compound, symmetry, theory, remark, excess enthalpy over a mechanical mixture of Cm Ga3AlSeTe5 and Cm Ga3AlSeS5 [meV per atom]
monoclinic Ga3AlSeTeS4, Cm, vdW-DF2, doubtful: it includes the strain energy of another functional's geometry, 39.59